At the DFT-r2SCAN level, Cu2GeS3 (Imm2) shows an average linear thermal expansion coefficient at 300 K of 11.7 ×10⁻⁶ K⁻¹, a linear thermal expansivity α averaged over the range 300–1000 K of 12.9 ×10⁻⁶ K⁻¹, a coefficient of thermal expansion at 300 K in the full quasiharmonic approximation of 12.4 ×10⁻⁶ K⁻¹, a thermal expansivity due to electrons of 0.1 ×10⁻⁶ K⁻¹, a mode-averaged Grüneisen parameter ⟨γ⟩ at T = 300 K of 1.36 and a thermal pressure coefficient at 300 K of 2.8 MPa/K. Experimentally, Cu2GeS3 (cubic, F-43m) has a linear thermal expansion coefficient of 7.2 10⁻⁶/K (300 K, high-temperature allotrope).